Computed values

Within r²SCAN, LaPt (Cmcm) is found to have a total magnetic moment of 0.00 μB per formula unit.

Within r²SCAN, MnCoAs (Pnma) is found to have a total magnetic moment of 3.08 μB per formula unit.

Within r2SCAN+U, Mn7Si3O14 (P21) is found to have a total magnetic moment of 0.00 μB per formula unit.

Within HISS, CoCu3Al (I4mm) (remark: another spin order may be lower) is found to have a total magnetic moment of 2.13 μB per formula unit.

Within r²SCAN, CdCuAl4O8 (F-43m) (remark: another spin order may be lower) is found to have a total magnetic moment of 1.00 μB per formula unit.

Within r2SCAN+rVV10, BaLu2Te4 (Pnma) is found to have a total magnetic moment of 0.00 μB per formula unit.

Within r²SCAN, NbW4 (C2/m) is found to have a total magnetic moment of 0.00 μB per formula unit.

Within PBE, NaCoAlH5 (P4/nmm) is found to have a total magnetic moment of 0.00 μB per formula unit.

LiAl5Sb5I (R3m) was studied in r2SCAN+rVV10, where its total magnetic moment equals 0.00 μB per formula unit.

Pm2Cd3F12 (P-3) was studied in r2SCAN+rVV10 (remark: 4f moments left out), where its total magnetic moment equals 0.00 μB per formula unit.

Within r²SCAN, Tc(SeO3)2 (Pa-3) is found to have a total magnetic moment of 0.00 μB per formula unit.

Within r2SCAN+rVV10, LaBiSe (I4/mmm) is found to have a total magnetic moment of 0.00 μB per formula unit.

Within PBE, SrFe9Si5 (P63/mmc) (remark: another spin order may be lower) is found to have a total magnetic moment of 13.94 μB per formula unit.

Within r²SCAN, CaReO3 (R-3) is found to have a total magnetic moment of 0.00 μB per formula unit.

Ca2Co2O5 (Ima2) was studied in r²SCAN (remark: not the ground state), where its total magnetic moment equals 6.05 μB per formula unit.

Within vdW-DF2, lawrencite (FeCl2) (R-3m) (remark: in its own antiferromagnetic order) is found to have a total magnetic moment of 0.00 μB per formula unit.